ordered PbSnSeS0.5Te0.5 (Pmm2) by GGA-PBEsol → enthalpy of mixing ΔH_mix from the Pmm2 end members Pb2Sn2S3Te and Pb2Sn2Se3Te -6.413 meV/atom